Calculated properties

DFT (r2SCAN) predicts that La4AuGeN [Cmcm] has an absorptive part of the interband relative permittivity at 3 eV of 10 and an absorptive part of the interband relative permittivity at 5 eV of 6.5.

DFT (r2SCAN) gives Y₈GaSe₄S₃ [R-3m] an absorptive part of the interband relative permittivity at 0.5 eV of 54, an absorptive part of the interband relative permittivity at 0.75 eV of 20, an absorptive part of the interband relative permittivity at 1 eV of 15, an absorptive part of the interband relative permittivity at 1.25 eV of 9.3, an absorptive part of the interband relative permittivity at 1.5 eV of 9.6 and an absorptive part of the interband relative permittivity at 2 eV of 5.9.

r2SCAN+rVV10 predicts that BaZr₄S₈ (barium zirconium sulfide) [R-3m] has an absorptive part of the interband relative permittivity at 0.5 eV of 3.9, an absorptive part of the interband relative permittivity at 0.75 eV of 0.70, an absorptive part of the interband relative permittivity at 1 eV of 0.14, an absorptive part of the interband relative permittivity at 1.25 eV of 0.02, an absorptive part of the interband relative permittivity at 1.5 eV of 0.05 and an absorptive part of the interband relative permittivity at 2 eV of 0.12.

r2SCAN+rVV10 predicts that intermetallic SrPdBi [P6₃/mmc] has an absorptive part of the interband relative permittivity at 0.5 eV of 5.6, an absorptive part of the interband relative permittivity at 0.75 eV of 8.7, an absorptive part of the interband relative permittivity at 1 eV of 21, an absorptive part of the interband relative permittivity at 1.25 eV of 5.2, an absorptive part of the interband relative permittivity at 1.5 eV of 3.1 and an absorptive part of the interband relative permittivity at 2 eV of 12.

DFT (r2SCAN) predicts that CaPd₅As₂ (calcium palladium arsenide) [Immm] has an absorptive part of the interband relative permittivity at 0.5 eV of 74, an absorptive part of the interband relative permittivity at 0.75 eV of 45, an absorptive part of the interband relative permittivity at 1 eV of 26, an absorptive part of the interband relative permittivity at 1.25 eV of 18, an absorptive part of the interband relative permittivity at 1.5 eV of 16 and an absorptive part of the interband relative permittivity at 2 eV of 15.

DFT (r2SCAN) gives Sr2Zn4SnSi3 [P-4m2] an absorptive part of the interband relative permittivity at 0.5 eV of 32, an absorptive part of the interband relative permittivity at 0.75 eV of 29, an absorptive part of the interband relative permittivity at 1 eV of 14, an absorptive part of the interband relative permittivity at 1.25 eV of 9.1, an absorptive part of the interband relative permittivity at 1.5 eV of 8.4 and an absorptive part of the interband relative permittivity at 2 eV of 19.

DFT (r2SCAN) gives intermetallic Ba₃Mg₇Ga₄ [C2/m] an absorptive part of the interband relative permittivity at 3 eV of 11 and an absorptive part of the interband relative permittivity at 5 eV of 3.2.

DFT (r2SCAN) gives intermetallic MgPd₈In₂ [C2/m] an absorptive part of the interband relative permittivity at 3 eV of 10 and an absorptive part of the interband relative permittivity at 5 eV of 5.7.

DFT (r2SCAN) gives intermetallic Ca₃Pt₇Ga₂ [R-3m] an absorptive part of the interband relative permittivity at 3 eV of 9.8 and an absorptive part of the interband relative permittivity at 5 eV of 5.1.

DFT (r2SCAN) predicts that intermetallic UPuFeIr [F-43m] has an absorptive part of the interband relative permittivity at 3 eV of 19 and an absorptive part of the interband relative permittivity at 5 eV of 14.

DFT (r2SCAN) predicts that intermetallic SrRhZnGa [R3m] has an absorptive part of the interband relative permittivity at 0.5 eV of 55, an absorptive part of the interband relative permittivity at 0.75 eV of 33, an absorptive part of the interband relative permittivity at 1 eV of 27, an absorptive part of the interband relative permittivity at 1.25 eV of 18, an absorptive part of the interband relative permittivity at 1.5 eV of 12 and an absorptive part of the interband relative permittivity at 2 eV of 7.7.

DFT (r2SCAN) gives Ni9Sn2S2 [I-4m2] an absorptive part of the interband relative permittivity at 3 eV of 8.5 and an absorptive part of the interband relative permittivity at 5 eV of 6.0.

DFT (r2SCAN) predicts that intermetallic MgPt₂Al [Fm-3m] has an absorptive part of the interband relative permittivity at 0.5 eV of 29, an absorptive part of the interband relative permittivity at 0.75 eV of 9.7, an absorptive part of the interband relative permittivity at 1 eV of 4.8, an absorptive part of the interband relative permittivity at 1.25 eV of 4.0, an absorptive part of the interband relative permittivity at 1.5 eV of 5.5 and an absorptive part of the interband relative permittivity at 2 eV of 8.0.

DFT (r2SCAN) gives intermetallic Hf₂MoIr [P4/mmm] an absorptive part of the interband relative permittivity at 3 eV of 17 and an absorptive part of the interband relative permittivity at 5 eV of 14.

DFT (r2SCAN) gives MgPt₂Si₂ (magnesium platinum silicide) [C2/m] an absorptive part of the interband relative permittivity at 0.5 eV of 17, an absorptive part of the interband relative permittivity at 0.75 eV of 14, an absorptive part of the interband relative permittivity at 1 eV of 17, an absorptive part of the interband relative permittivity at 1.25 eV of 19, an absorptive part of the interband relative permittivity at 1.5 eV of 19 and an absorptive part of the interband relative permittivity at 2 eV of 15.

DFT (r2SCAN) gives intermetallic SrZn₂In₅ [Immm] an absorptive part of the interband relative permittivity at 3 eV of 11 and an absorptive part of the interband relative permittivity at 5 eV of 2.2.

DFT (r2SCAN) predicts that intermetallic Mg₂PdAg [P4/mmm] has an absorptive part of the interband relative permittivity at 0.5 eV of 50, an absorptive part of the interband relative permittivity at 0.75 eV of 25, an absorptive part of the interband relative permittivity at 1 eV of 10, an absorptive part of the interband relative permittivity at 1.25 eV of 4.7, an absorptive part of the interband relative permittivity at 1.5 eV of 3.0 and an absorptive part of the interband relative permittivity at 2 eV of 3.5.

DFT (r2SCAN) gives Y₂AuGe₃ (yttrium gold germanide) [Fmmm] an absorptive part of the interband relative permittivity at 0.5 eV of 56, an absorptive part of the interband relative permittivity at 0.75 eV of 25, an absorptive part of the interband relative permittivity at 1 eV of 23, an absorptive part of the interband relative permittivity at 1.25 eV of 27, an absorptive part of the interband relative permittivity at 1.5 eV of 29 and an absorptive part of the interband relative permittivity at 2 eV of 24.

DFT (r2SCAN) predicts that intermetallic La₃Ru₂Pd [P4/mmm] has an absorptive part of the interband relative permittivity at 3 eV of 16 and an absorptive part of the interband relative permittivity at 5 eV of 8.7.

r2SCAN+rVV10 gives BaIn3Bi4 [C2/m] an absorptive part of the interband relative permittivity at 0.5 eV of 87, an absorptive part of the interband relative permittivity at 0.75 eV of 63, an absorptive part of the interband relative permittivity at 1 eV of 45, an absorptive part of the interband relative permittivity at 1.25 eV of 44, an absorptive part of the interband relative permittivity at 1.5 eV of 36 and an absorptive part of the interband relative permittivity at 2 eV of 25.

DFT (r2SCAN) predicts that intermetallic CaMgPtGa₂ [Imm2] has an absorptive part of the interband relative permittivity at 3 eV of 8.7 and an absorptive part of the interband relative permittivity at 5 eV of 5.2.

DFT (r2SCAN) predicts that intermetallic Zr₂Fe₃Co [P6₃/mmc] has an absorptive part of the interband relative permittivity at 3 eV of 17 and an absorptive part of the interband relative permittivity at 5 eV of 9.5.

DFT (r2SCAN) predicts that Ca₂Cu₃Si₅ (calcium copper silicide) [Ibam] has an absorptive part of the interband relative permittivity at 0.5 eV of 65, an absorptive part of the interband relative permittivity at 0.75 eV of 29, an absorptive part of the interband relative permittivity at 1 eV of 21, an absorptive part of the interband relative permittivity at 1.25 eV of 15, an absorptive part of the interband relative permittivity at 1.5 eV of 15 and an absorptive part of the interband relative permittivity at 2 eV of 21.

DFT (r2SCAN) predicts that TiTaAlC (titanium tantalum aluminum carbide) [P-3m1] has an absorptive part of the interband relative permittivity at 3 eV of 16 and an absorptive part of the interband relative permittivity at 5 eV of 12.

DFT (r2SCAN) gives Ag6AlF8 [P-3m1] an absorptive part of the interband relative permittivity at 3 eV of 1.5 and an absorptive part of the interband relative permittivity at 5 eV of 0.82.

DFT (r2SCAN) gives La2Zr3Zn2 [R3m] an absorptive part of the interband relative permittivity at 0.5 eV of 95, an absorptive part of the interband relative permittivity at 0.75 eV of 56, an absorptive part of the interband relative permittivity at 1 eV of 41, an absorptive part of the interband relative permittivity at 1.25 eV of 41, an absorptive part of the interband relative permittivity at 1.5 eV of 35 and an absorptive part of the interband relative permittivity at 2 eV of 25.

DFT (r2SCAN) predicts that intermetallic ScNb₆Sn₆ [P6/mmm] has an absorptive part of the interband relative permittivity at 0.5 eV of 61, an absorptive part of the interband relative permittivity at 0.75 eV of 57, an absorptive part of the interband relative permittivity at 1 eV of 38, an absorptive part of the interband relative permittivity at 1.25 eV of 32, an absorptive part of the interband relative permittivity at 1.5 eV of 31 and an absorptive part of the interband relative permittivity at 2 eV of 19.

DFT (r2SCAN) gives intermetallic MgZrPd₆ [P4/mmm] an absorptive part of the interband relative permittivity at 0.5 eV of 37, an absorptive part of the interband relative permittivity at 0.75 eV of 16, an absorptive part of the interband relative permittivity at 1 eV of 13, an absorptive part of the interband relative permittivity at 1.25 eV of 13, an absorptive part of the interband relative permittivity at 1.5 eV of 15 and an absorptive part of the interband relative permittivity at 2 eV of 35.

DFT (r2SCAN) predicts that intermetallic Y₂NiIrZn [Imm2] has an absorptive part of the interband relative permittivity at 3 eV of 13 and an absorptive part of the interband relative permittivity at 5 eV of 6.8.

DFT (r2SCAN) predicts that SrNbGe₃ (strontium niobium germanide) [P6₃/mmc] has an absorptive part of the interband relative permittivity at 0.5 eV of 24, an absorptive part of the interband relative permittivity at 0.75 eV of 30, an absorptive part of the interband relative permittivity at 1 eV of 25, an absorptive part of the interband relative permittivity at 1.25 eV of 18, an absorptive part of the interband relative permittivity at 1.5 eV of 25 and an absorptive part of the interband relative permittivity at 2 eV of 21.

DFT (r2SCAN) predicts that Zr₅Ge₃O [P6₃/mcm] has an absorptive part of the interband relative permittivity at 0.5 eV of 58, an absorptive part of the interband relative permittivity at 0.75 eV of 38, an absorptive part of the interband relative permittivity at 1 eV of 23, an absorptive part of the interband relative permittivity at 1.25 eV of 20, an absorptive part of the interband relative permittivity at 1.5 eV of 17 and an absorptive part of the interband relative permittivity at 2 eV of 16.

DFT (r2SCAN) gives intermetallic Mg₂In₈Al [P4/mmm] an absorptive part of the interband relative permittivity at 3 eV of 5.3 and an absorptive part of the interband relative permittivity at 5 eV of 1.1.